{"formula": "KAgMnCl₄ (potassium silver manganese chloride)", "sg": "P2₁/m", "xc": "HSE06", "sizes of the largest moments within atomic spheres (Mn) [μB]": 4.31}
{"formula": "FeOF (iron oxyfluoride)", "sg": "I4₁/a", "xc": "HSE06", "sizes of the largest moments within atomic spheres (Fe) [μB]": 3.88, "sizes of the largest moments within atomic spheres (O) [μB]": 0.11, "lab value": "FeOF (tetragonal, P42/mnm): ordered moment = 4.8 μB (for Fe, neutron diffraction)"}
{"formula": "Ag₅Cl₈ (silver chloride)", "sg": "C2/m", "xc": "HSE06", "sizes of the largest moments within atomic spheres (Ag) [μB]": 0.39, "sizes of the largest moments within atomic spheres (Cl) [μB]": 0.25}
{"formula": "Cs₃LiV₂Cl₉ (cesium lithium vanadium chloride)", "sg": "C2/m", "xc": "HSE06", "sizes of the largest moments within atomic spheres (V) [μB]": 2.38}
{"formula": "KTlAgBr₆ (potassium thallium silver bromide)", "sg": "C2", "xc": "HSE06", "sizes of the largest moments within atomic spheres (Ag) [μB]": 0.33, "sizes of the largest moments within atomic spheres (Br) [μB]": 0.13}
{"formula": "ScIn₂CrO₆ (scandium indium chromium oxide)", "sg": "R3", "xc": "HSE06", "sizes of the largest moments within atomic spheres (Cr) [μB]": 2.49}
{"formula": "Sr₂FeSbO₆", "sg": "C2/m", "xc": "HSE06", "sizes of the largest moments within atomic spheres (Fe) [μB]": 4.05}
{"formula": "Ni₂Fe₃Cr(PO₄)₆", "sg": "R3", "xc": "HSE06", "sizes of the largest moments within atomic spheres (Fe) [μB]": 4.04, "sizes of the largest moments within atomic spheres (Ni) [μB]": 1.77, "sizes of the largest moments within atomic spheres (Cr) [μB]": 1.38}
{"formula": "Rb₂CdNpO₆ (rubidium cadmium neptunium oxide)", "sg": "Fm3̄m", "xc": "HSE06", "sizes of the largest moments within atomic spheres (O) [μB]": 0.15}
{"formula": "TlMoBr₅ (thallium molybdenum bromide)", "sg": "P1̄", "xc": "HSE06", "sizes of the largest moments within atomic spheres (Mo) [μB]": 1.50}
{"formula": "LaMnF₅ (lanthanum manganese fluoride)", "sg": "C2/c", "xc": "HSE06", "sizes of the largest moments within atomic spheres (Mn) [μB]": 4.22}
{"formula": "CaNpO₂(SeO₃)₂", "sg": "P1̄", "xc": "HSE06", "sizes of the largest moments within atomic spheres (Np) [μB]": 0.80}